First-principles data

r2SCAN+rVV10 predicts that melt-quenched amorphous La2O3-Al2O3-HfO2 (molar ratio 35.8:30.8:33.3) (remark: a learned potential made the glass) has a cv (harmonic, 500 K) of 0.441 kJ/(kg K) and a cv (harmonic, 600 K) of 0.456 kJ/(kg K).
r2SCAN+rVV10 predicts that monoclinic Cs3LaBi2Se6 (space group C2/m) has a modulus of rigidity of 20 GPa and an elastic modulus of 50 GPa.